r²SCAN gives the palladium bismuth arsenide Pd5BiAs in #123 a real relative permittivity (n² − k²) at 633 nm of -3.9 and an ε2 at 633 nm of 23. r2SCAN+rVV10 gives Fm-3m YSb(100) on F-43m YNiSb(100) (remark: this method failed a lab check: work of separation) a work per unit area to separate the interface into two free surfaces of 2.20 J/m². r²SCAN gives Ti6WCo5 in Cmmm a calculated band gap Eg of 0.00 eV. r2SCAN with HSE06 band edges gives an Ag atom occupying a Zr lattice site (Ag_Zr) in monoclinic ZrO2 a (2-/1-) thermodynamic transition level above the valence band edge of 2.26 eV and a (2-/1-) thermodynamic transition level below the conduction band edge of 2.95 eV.